DFT results

r²SCAN predicts that the niobium hafnium oxide Nb2HfO6 in C2/c has a mean distance between the hafnium site and the 4 closest atoms of 2.044 Å.